DFT results

## Na4PbSi2Se6 [C2, #5]
r²SCAN+rVV10 results
electron effective mass along the a axis: 0.42 m0
electron effective mass along the b axis: 0.47 m0
electron effective mass perpendicular to the ab plane: 1.8 m0

## rubidium potassium copper fluoride (Rb3KCu2F9) [P-3m1, #164]
r2SCAN results
electron effective mass in the ab plane: 29 m0